r2SCAN run on Fe8Si(20-1) surface (No. 12) finished: surface formation energy = 2.5 J/m^2
r2SCAN+U run on SrCo2O4 (No. 59) finished: ΔE_hull = 0.0 meV per atom, ρ_calc = 5.57 g cm⁻³
PBEsol run on InGaAl3N5 (No. 160) finished: lowest q = 0 optical phonon frequency ν_opt (minus sign if imaginary) = 72.49 cm-1
HSE06 run on ordered CdTe0.75Se0.25 (No. 215), F_{Te} center finished: E(1+/0) - E_VBM = 1.43 eV, E_CBM - E(1+/0) = 0.01 eV
r2SCAN run on Ta2Mn5AlB2 (No. 127) finished: B_0 = 190 GPa
r2SCAN with HSE06 band edges run on CdZn4Se4S (No. 44) finished: p-type pinning energy E_pin(p) − E_VBM = -0.31 eV, E_C − E_F at the n-type dopability limit = -0.27 eV
r2SCAN with HSE06's shift run on a-Ga0.66Mg0.19Zn0.1In0.05O1.355 (remark: a learned potential made the glass) finished: refractive index n at λ = 633 nm = 1.879
r2SCAN+rVV10 run on Ca3SnI8 (R-3m) finished: Sn 5s electron count per atom (filled states) = 2.0, band center ε_5s − E_VBM of occupied Sn states = -5.28 eV, Sn 5p electron count per atom (filled states) = 1.7, I 5p electron count per atom (filled states) = 5.6, band center ε_5p − E_VBM of occupied I states = -2.09 eV
r2SCAN+rVV10 shifted to the HSE06 gap run on Am4OBr6 (P63mc) finished: calculated energy difference ΔE (absorption onset minus band gap) = 0.55 eV, direct absorption onset at α = 10 μm⁻¹ = 2.60 eV, coefficient of direct absorption for 589 nm light = 0.11 per μm, ideal solar cell efficiency for a 0.5 μm thick absorber with direct absorption only = 12.8 %
r2SCAN+rVV10 run on CaAg2Te2 (No. 164) finished: m* of holes parallel to the (001) plane = 0.49 m_0, effective hole mass along the crystallographic c axis = 0.65 m_0
r2SCAN+SOC run on Ba3Zn (No. 123) finished: DOS within ~0.4 eV of E_F = 1.162 states/eV per atom
r2SCAN+rVV10 run on Pm-3m NbIr3(100) on P63/mmc Ru(10-10), fit 3 finished: W_sep = 6.08 J/m^2, shortest distance across the interface = 2.59 Å, contact potential difference = 0.171 eV
r2SCAN+rVV10 run on GaSn4Sb(11-21) surface (No. 186) finished: surface formation energy = 0.7 J/m^2
r2SCAN+SOC run on Ti4SbN2S (No. 187), neutral Va_{N} center, pure-element reservoirs, 32-atom supercell finished: ΔE_f = 4.3 eV
r2SCAN run on Fe2Co3Ni2 (C2/m) finished: Fe 3d electron count per atom (filled states) = 6.7, occupied Fe 3d band centre relative to E_F = -3.16 eV, Co 3d electron count per atom (filled states) = 7.8, occupied Co 3d band centre relative to E_F = -2.70 eV, Ni 3d electron count per atom (filled states) = 8.8, occupied Ni 3d band centre relative to E_F = -2.38 eV
r2SCAN run on CoAlCr4S8 (No. 216) finished: ΔE_hull = 0.0 meV per atom, cohesive energy E_c = 4.32 eV atom⁻¹, ρ_calc = 3.72 g cm⁻³
MACE-MPA-0+D3(BJ) (machine-learned potential) run on ordered InP0.75Sb0.25 (No. 38), Te_{Sb} center, sublattice concentration 1/4 finished: substitution energy E_sub = -0.2 eV
r2SCAN+rVV10 run on CdTh5Se4 (No. 63) finished: V/N = 27 Å³/atom
r2SCAN run on BaLa4Ag5 (No. 123) finished: unscreened Drude plasma energy = 3.97 eV, minimum unscreened plasma energy over polarizations = 3.03 eV, position of the lowest plasmon resonance = 10.14 eV, −ε_1/ε_2 at 633 nm = 0.12, percentage of solar radiation absorbed by an opaque slab = 43 %, T_vis of a 10 nm film = 38 %
r2SCAN+U shifted to the HSE06 gap run on K4U3TiO12 (No. 139) finished: long-wavelength refractive index = 2.08, clamped-ion dielectric permittivity ε(∞) = 4.34, n at 589 nm = 2.15, birefringence in the long-wavelength limit = 0.009, birefringence value (Δn) at λ = 589 nm = 0.011, Abbe number = 21
HSE06 run on Na2FeTeO6 (No. 146) finished: max abs(m) in Fe atomic spheres = 3.38 Bohr magnetons, max abs(m) in O atomic spheres = 0.12 Bohr magnetons
HSE06 + spin-orbit coupling run on In2Te2S (No. 109), negative charge carriers (e⁻) finished: maximum power factor per unit relaxation time (PF/τ) for Seebeck magnitudes ≥ 100 μV/K at room temperature = 12 ×10¹⁰ W/(m K² s)
PBEsol run on CdZn5S4Te2 (No. 156), Bi_{Te} center (site 1 of 2), sublattice concentration 1/8 (remark: doubtful: the moment doesn't fit the electron count, so bands are partly filled on this k-mesh) finished: calculated E_gap (HOMO-LUMO) = 0.000 eV
r2SCAN run on hexagonal gallium(III) sulfide(10-10) surface, outermost layer Ga, subsurface Ga3S6 finished: surface formation energy = 0.5 J/m^2